Simulation summary

CuGePS [R3m, No. 160] by r2SCAN + SOC (remark: The undoped crystal's own electrons and holes change the coefficient by 10 μV/K or more up to 10¹⁹ per cm³ at 300 K, up to 10²⁰ at 600 K and up to 10²⁰ at 900 K, and the second set's often at heavier doping and lower temperature too. Those values, of which some even have their sign reversed, hang on the gap, and on giving electrons and holes the same relaxation time. r2SCAN usually makes a gap too narrow. HSE06 gives these bands a gap of 0.63 eV) → relaxation-time-normalized electrical conductivity of the undoped crystal at 300 K 1.5 ×10¹⁸ per Ω m s, relaxation-time-normalized electrical conductivity of the undoped crystal at 600 K 5.9 ×10¹⁸ per Ω m s, relaxation-time-normalized electrical conductivity of the undoped crystal at 900 K 12 ×10¹⁸ per Ω m s